Simulation summary

SCAN predicts that MgHgZnSe3 [P3m1, no. 156] has an energy of formation of -0.8 eV/atom.